1. CuCaSiGe₂ in I4mm: AM05 unit cell volume (Z = 2) 180.9 Å³
2. WNb₂B₆ in R-3m: rMS-RPBEl unit-cell volume (hexagonal axes) 245.5 Å³, number of formula units Z 3
3. L10 FePt in P4/mmm: PBEsol volume of the unit cell 27.16 Å³, number of formula units Z 1
4. zincblende cadmium monosulfide in F-43m: Stillinger-Weber (force field) unit cell volume 198.7 Å³, number of atoms in the cell 8
5. rutile TaO2 in P42/mnm: PET-OMAD-S (machine-learned potential) unit cell volume 69.87 Å³, number of formula units Z 2
6. Sr2IrZnH in R3m: rev-vdW-DF2 conventional cell volume (hexagonal axes) 372.6 Å³, number of atoms in the cell 15
7. CoLaSi₃ in I4mm: r2SCAN unit cell volume 167.2 Å³, number of atoms in the cell 10
8. AlGaNi₂ in P4/mmm: MACE-MPA-0 (machine-learned potential) volume of the unit cell 48.81 Å³, number of formula units Z 1
9. Zr₆GaN₄ in P6₃/mmc: r2SCAN cell volume 321.4 Å³, number of formula units Z 2
10. SnInLa₄Si₄ in P4/m: PET-OMAD-S (machine-learned potential) unit cell volume (Z = 1) 241.9 Å³
11. AlMn₂ in I4/mmm: optPBE-vdW volume of the conventional unit cell 69.72 Å³, number of atoms in the cell 6, volume per atom 11.62 Å³
12. dilithium nickel tetrafluoride in Imma: r²SCAN+U unit-cell volume (28 atoms) 282.8 Å³, volume per atom 10.10 Å³